Computed values

We ran r2SCAN+U on CsRbTi4V6O24 (R-3) and found that its unit cell volume (hexagonal axes, 108 atoms) is 1646 Å³ and its volume per atom is 15.24 Å³.
We ran r2SCAN on trippkeite copper(II) metaarsenite and found that its volume of the unit cell (28 atoms) is 418.0 Å³.
When NaLi2MnBr6 (P1) is calculated with r2SCAN+U+rVV10, the conventional cell volume is 247.9 Å³ and the number of atoms in the cell is 10.
We ran PBE on Li2ZrTeO6 (R3) and found that its unit-cell volume (hexagonal axes) is 331.3 Å³ and its number of atoms in the cell is 30.
We ran PBEsol on ErNbO4 (I-4m2) and found that its conventional cell volume is 172.6 Å³ and its number of atoms in the cell is 12.
When CaPb5SnGeO2 (Amm2) is calculated with optB88-vdW, the cell volume (Z = 2) is 506.5 Å³.
We ran optB88-vdW on Rh2CuAl3 (P4/mmm) and found that its conventional cell volume is 82.19 Å³, its number of atoms in the cell is 6 and its volume per atom is 13.70 Å³.
We ran r2SCAN on LuRhSn (Pnma) and found that its unit cell volume is 243.0 Å³ and its number of atoms in the cell is 12.
We ran PBEsol on α-Bi2Pd (C2/m) and found that its cell volume is 297.7 Å³ and its number of formula units Z is 4.
When LaBi3Ni4O12 (P1) is calculated with r2SCAN+U, the unit cell volume is 236.2 Å³ and the number of formula units Z is 1.
When NbSi7C8 (P3m1) is calculated with GFN1-xTB (tight binding), the volume of the conventional unit cell is 185.5 Å³, the number of atoms in the cell is 16 and the volume per atom is 11.59 Å³.
When Rh3InGaS2 (R-3m) is calculated with rev-vdW-DF2, the unit-cell volume (hexagonal axes) is 362.5 Å³, the number of formula units Z is 3 and the volume per atom is 17.26 Å³.
When YMnFeAl2C (Pmmm) is calculated with PBEsol, the unit cell volume (Z = 1) is 81.30 Å³.
We ran LDA on Ti2TaSb (P4/mmm) and found that its unit cell volume (Z = 1) is 68.07 Å³.
We ran PBEsol on PdMnO2 (R-3m) (remark: doubtful) and found that its cell volume V (hexagonal axes) is 125.1 Å³ and its number of formula units Z is 3.
We ran r2SCAN on Mo5Fe (Cmmm) and found that its volume of the unit cell (Z = 2) is 181.2 Å³ and its volume per atom is 15.10 Å³.
When Co3CuAl2 (P4mm) is calculated with r2SCAN, the unit cell volume is 69.58 Å³ and the number of atoms in the cell is 6.
We ran r2SCAN on NbReB (P-62m) and found that its unit-cell volume is 225.7 Å³ and its number of atoms in the cell is 18.
We ran r2SCAN on Ti6Co7Ga16 (I4/mmm) and found that its unit cell volume (Z = 2) is 801.0 Å³.
We ran r2SCAN+SOC on Sr2MgAu (R3m) and found that its unit cell volume (hexagonal axes, Z = 3) is 446.9 Å³.
We ran r2SCAN on Nb2Ni2Ir (P4/mbm) and found that its unit cell volume (Z = 2) is 140.6 Å³.
We ran r2SCAN on ThSbN (P4/nmm) and found that its unit cell volume is 141.8 Å³ and its number of formula units Z is 2.
We ran WC on ordered In0.5Ga0.5As0.25P0.75 (R3m) and found that its unit cell volume (hexagonal axes) is 577.5 Å³ and its number of atoms in the cell is 24.
When KOs(PO4)2 (C2/m) is calculated with r2SCAN, the volume of the conventional unit cell (24 atoms) is 337.2 Å³.